DFT results

Q: What does PET-OMAD-S (machine-learned potential) give for B5N4P in I-4?
A: The entropy at 298.15 K is 50.44 J/(mol K).